Sc5AuSe4 [I4/m, no. 87] was studied in r2SCAN meta-GGA, where its density of states at the Fermi level with spin-orbit coupling equals 0.35 per eV per atom.
Within r2SCAN meta-GGA, VMoPt2 [P4/mmm] is found to have a density of states at the Fermi level with spin-orbit coupling of 0.69 per eV per atom.
TaV6Al [Amm2] was studied in r2SCAN meta-GGA, where its density of states at the Fermi level with spin-orbit coupling equals 1.06 per eV per atom and its atomization energy per atom with SOC equals 4.95 eV/atom.
Ir3ScB4 [P63/m, no. 176] was studied in r2SCAN meta-GGA, where its density of states at the Fermi level with spin-orbit coupling equals 0.10 per eV per atom and its atomization energy per atom with SOC equals 6.61 eV/atom.
Au5Sc3 [P4/mmm, no. 123] was studied in r2SCAN meta-GGA, where its density of states at the Fermi level with spin-orbit coupling equals 0.44 per eV per atom.
Sn6Pd2Co [P21/c, no. 14] was studied in r2SCAN meta-GGA, where its density of states at the Fermi level with spin-orbit coupling equals 0.45 per eV per atom.
Within r²SCAN+rVV10, Sr2BiTe [Cmcm] is found to have a density of states at the Fermi level with spin-orbit coupling of 0.25 per eV per atom.
Within r²SCAN+rVV10, Sb3Te [Pmm2] is found to have a density of states at the Fermi level with spin-orbit coupling of 0.50 per eV per atom.
Within r2SCAN meta-GGA, MoSb2 [C2/m, no. 12] is found to have a density of states at the Fermi level with spin-orbit coupling of 0.32 per eV per atom.
Within r2SCAN meta-GGA, LaMgIr2Ga2 [P-3m1] is found to have a density of states at the Fermi level with spin-orbit coupling of 0.34 per eV per atom.
Within r2SCAN meta-GGA, Pu3NpS4 [Pm-3m, no. 221] is found to have a density of states at the Fermi level with spin-orbit coupling of 0.83 per eV per atom.
Within r²SCAN+rVV10, IrAsTe4 [P2/m, no. 10] is found to have a density of states at the Fermi level with spin-orbit coupling of 0.43 per eV per atom.